DFT results

The Al$_{Zr}$ defect in monoclinic ZrO$_2$ [P2$_1$/c] was studied in hybrid DFT (HSE06) (remark: the host may rearrange around Al_Zr(+1)), where its total magnetic moment in charge state +1 equals 2 μB.
Sc on Hf's site next to Sc on Hf's site in HfO2 [Pca21] was studied in hybrid DFT (HSE06) (remark: the host may rearrange around Sc_Hf–Sc_Hf(+1)), where its total magnetic moment in charge state +1 equals 1 μB.